Computed values

Formula & Symmetry & System & Method & Remark & Result \\
\hline
α-quartz O$_2$Si & - & complex of a S dopant on an O site and a Si vacancy defect (SO–VSi) & HSE & the host may rearrange around v_Si(-2) & association energy ((S$_\text{O}$-v$_\text{Si}$)$^{2-}$ formed from S$_\text{O}^{0}$ + v$_\text{Si}^{2-}$, > 0 is attractive) 4.42 eV \\
diamond cubic Si & Fd-3m & Al on Si's site next to Al on Si's site & HSE & - & association energy ((Al$_\text{Si}$-Al$_\text{Si}$)$^{0}$ formed from Al$_\text{Si}^{-}$ + Al$_\text{Si}^{-}$ + 2 h⁺, > 0 is attractive) 0.67 eV; association energy ((Al$_\text{Si}$-Al$_\text{Si}$)$^{-}$ formed from Al$_\text{Si}^{-}$ + Al$_\text{Si}^{-}$ + h⁺, > 0 is attractive) 0.21 eV; association energy ((Al$_\text{Si}$-Al$_\text{Si}$)$^{2-}$ formed from Al$_\text{Si}^{-}$ + Al$_\text{Si}^{-}$, > 0 is attractive) -0.83 eV \\
ferroelectric orthorhombic HfO$_2$ & - & complex of a La dopant on a Hf site and a Zr dopant on a Hf site (LaHf–ZrHf) & PBE0 & the host may rearrange around La_Hf–Zr_Hf(+2); the host may rearrange around La_Hf(+2) & association energy ((La$_\text{Hf}$-Zr$_\text{Hf}$)$^{2+}$ formed from La$_\text{Hf}^{2+}$ + Zr$_\text{Hf}^{0}$, > 0 is attractive) 0.01 eV \\
ordered Hf$_{0.5}$Zr$_{0.5}$O$_2$ & Pc & complex of a F dopant on an O site and an Y dopant on a Hf site (FO–YHf), chemically ordered alloy & PBE0 & - & association energy ((F$_\text{O}$-Y$_\text{Hf}$)$^{+}$ formed from F$_\text{O}^{+}$ + Y$_\text{Hf}^{0}$, > 0 is attractive) 0.21 eV; association energy ((F$_\text{O}$-Y$_\text{Hf}$)$^{0}$ formed from F$_\text{O}^{+}$ + Y$_\text{Hf}^{-}$, > 0 is attractive) 0.39 eV; association energy ((F$_\text{O}$-Y$_\text{Hf}$)$^{2-}$ formed from F$_\text{O}^{-}$ + Y$_\text{Hf}^{-}$, > 0 is attractive) 0.27 eV \\
InGaZnO$_4$ (indium gallium zinc oxide) & P2/m & complex of a Hf dopant on an In site and a Ga vacancy defect (HfIn–VGa), chemically ordered alloy & PBE0 & Hf_In–v_Ga can rearrange into a lower defect; v_Ga can rearrange into a lower defect & association energy ((Hf$_\text{In}$-v$_\text{Ga}$)$^{2-}$ formed from Hf$_\text{In}^{+}$ + v$_\text{Ga}^{3-}$, > 0 is attractive) 1.11 eV \\
4H-CSi & P6$_3$mc & complex of a Cl dopant on a C site and a C vacancy defect (ClC–VC) & HSE & Cl_C–v_C(+5) may not be converged & association energy ((Cl$_\text{C}$-v$_\text{C}$)$^{5+}$ formed from Cl$_\text{C}^{3+}$ + v$_\text{C}^{2+}$, > 0 is attractive) -1.91 eV \\